First-principles data

DFT-PBE predicts that Ir4Be3B [No. 65] has a cell volume per atom of 10.7 Å^3/atom.
DFT-r2SCAN gives RbAgSb2Te4 [No. 166] an electronic contribution to the dielectric constant of 18.32.
PBE0 gives wurtzite ZnSe [P63mc] a calculated Eg of 3.19 eV. In experiments on it, the band gap is 2.79 eV (wurtzite, 0 K).
DFT-PBEsol gives TiNi2Zr [Fm-3m] (on the lattice of TiNi2Al) a lowest optical-branch frequency at the BZ center (negative for an imaginary mode) of 125.9 cm^-1.
r²SCAN+rVV10, for its lowest face gives K3Cu3P2 [R-3m] an E_surf of 0.40 J/m2 and a surface ionization energy of 2.02 eV.
PET-OMAD-S (machine-learned potential) gives Cs2LiCl3 [No. 63] a cell volume per atom of 30.3 Å^3/atom.
DFT-r2SCAN predicts that Pb3Bi [No. 25] has a formation enthalpy of 0.04 eV per atom.
r²SCAN with the coupling to phonons gives Y2ON [R-3m] an electronic heat capacity coefficient γel (r2SCAN functional) of 3.29 mJ/(mol K²).
r²SCAN+rVV10 gives Sr2LaH7 [No. 71] a mass per unit volume of 3.79 g cm⁻³, an E_hull (compound itself excluded from the hull) of 42 meV atom⁻¹ and an E_coh per atom of 3.10 eV per atom.
r²SCAN, of the electrons alone, at long wavelengths gives NaBiSn2Te4 [C2/m] an index of refraction of 4.921 and an optical anisotropy Δn of 0.830.
PET-OMat-S (machine-learned potential) gives NiCu7 [No. 225] a lowest optical-branch frequency at the BZ center (negative for an imaginary mode) of 117.6 cm^-1.
DFT-HSE06 predicts that wurtzite AlP has a calculated Eg of 2.70 eV. In experiments on AlP (phase not stated), the band gap is 2.45 eV (approximate).
DFT-r2SCAN predicts that PdPtAg2 [No. 166] has a formation enthalpy of -0.08 eV per atom.
HSE06, on the structure from r²SCAN, of the electrons alone, at long wavelengths gives NaCd(SCN)3 [P63/m] a birefringence Δn calculated with HSE06 of 0.017 and a refractive index from the HSE06 hybrid functional of 1.518.
DFT-r2SCAN gives NbCrSi [No. 189] (no spin) a B0 of 225 GPa.
DFT-HSE06 gives CuGa2Si2As5 [C2] a net magnetic moment μ of 0.00 μB per atom.